Computed values

MgTiFe₄ (F4̄3m) by PBEsol+DMFT → Sommerfeld parameter γ 66.36 mJ/(mol K²)
Co₃Si(101) surface (I4/mcm), 4.0 Å thick film by PBEsol+DMFT → Sommerfeld parameter γ 72.96 mJ/(mol K²)
FeCoMn4 (P21/m) by PBEsol+DMFT → Sommerfeld parameter γ 46.062 mJ/(mol K²)
OsPdBi (F4̄3m) by PBEsol+DMFT → Sommerfeld parameter γ 4.422 mJ/(mol K²)
VCo3Al2 (P4/mmm), -1.2% uniaxial strain along [001] by PBEsol+DMFT → Sommerfeld parameter γ 35.334 mJ/(mol K²)
D019 MoRh3 (P63/mmc) by PBEsol+DMFT → Sommerfeld parameter γ 9.268 mJ/(mol K²)
CrIr₅, (10-10) film, thickness ≈ 12 Å, indexed as {11-20} in the underlying hexagonal cell, Co substituted for the outermost Ir by PBEsol+DMFT → Sommerfeld parameter γ 87.42 mJ/(mol K²)
PdNi2Ga (P4/mmm), +1.6% biaxial strain in the (110) plane, other dimensions held by PBEsol+DMFT → Sommerfeld parameter γ 28.544 mJ/(mol K²)
CoPdNi₄ (P4mm) by PBEsol+DMFT → Sommerfeld parameter γ 151.08 mJ/(mol K²)
Ta₃Ir₂PdGaAl₂ (Amm2) by PBEsol+DMFT → Sommerfeld parameter γ 10.728 mJ/(mol K²)
ordered V₂NbMo₀.₅W₀.₅Se₈ (Amm2) by PBEsol+DMFT → Sommerfeld parameter γ 43.91 mJ/(mol K²)
NiCuAl₂ (Fm3̄m) by PBEsol+DMFT → Sommerfeld parameter γ 2.224 mJ/(mol K²)
Co₈N (Fm3̄m) by PBEsol+DMFT → Sommerfeld parameter γ 132.39 mJ/(mol K²)
Ni₂Cu₃Ag₃Al₂ (Pm) by PBEsol+DMFT → Sommerfeld parameter γ 25.26 mJ/(mol K²)
Ti₂ZnAl₃ (Cmmm) by PBEsol+DMFT → Sommerfeld parameter γ 8.616 mJ/(mol K²)
Ta₂Nb₃Au (Cmmm) by PBEsol+DMFT → Sommerfeld parameter γ 13.842 mJ/(mol K²)
TiCrP (P6̄2m), (0001) in-plane biaxial strain of +2.4%, no out-of-plane cell relaxation by PBEsol+DMFT → Sommerfeld parameter γ 5.073 mJ/(mol K²)
W₃VCN (Imm2), (010) in-plane biaxial strain of +3%, no out-of-plane cell relaxation by PBEsol+DMFT → Sommerfeld parameter γ 6.300 mJ/(mol K²)
TlTiSe₂ (C2/c) by PBEsol+DMFT → Sommerfeld parameter γ 23.852 mJ/(mol K²)
LaCuSe₃ (R3̄c) by PBEsol+DMFT → Sommerfeld parameter γ 3.795 mJ/(mol K²)
V4C3O (R-3m) by PBEsol+DMFT → Sommerfeld parameter γ 11.440 mJ/(mol K²)
NbRuRhGa (F4̄3m) by PBEsol+DMFT → Sommerfeld parameter γ 12.516 mJ/(mol K²)
Ba₂RhPdGa(100) surface (P4/nmm), 8.9 Å thick film by PBEsol+DMFT → Sommerfeld parameter γ 5.955 mJ/(mol K²)
TiCo₅ (F4̄3m), (001) in-plane biaxial strain of +2.25%, no out-of-plane cell relaxation by PBEsol+DMFT → Sommerfeld parameter γ 94.38 mJ/(mol K²)
Pt₃Ni₅ (Cmmm) by PBEsol+DMFT → Sommerfeld parameter γ 73.688 mJ/(mol K²)
HfTa₂Mn₃ (P4/mmm) by PBEsol+DMFT → Sommerfeld parameter γ 20.592 mJ/(mol K²)
TiMoSi₂ (Pmn2₁) by PBEsol+DMFT → Sommerfeld parameter γ 4.468 mJ/(mol K²)
TiAl (Pnma) by PBEsol+DMFT → Sommerfeld parameter γ 3.862 mJ/(mol K²)
CoNiPt6 (I4/mmm) by PBEsol+DMFT → Sommerfeld parameter γ 110.32 mJ/(mol K²)
Nb₈Pd, (001) film, ~14 Å slab cut parallel to {110} of the cubic parent structure, with Zr occupying the outermost Nb sites by PBEsol+DMFT → Sommerfeld parameter γ 30.960 mJ/(mol K²)
BaFe₂Si (P6₃/mmc) by PBEsol+DMFT → Sommerfeld parameter γ 38.660 mJ/(mol K²)
RhCo3Pt2 (P2/m) by PBEsol+DMFT → Sommerfeld parameter γ 82.56 mJ/(mol K²)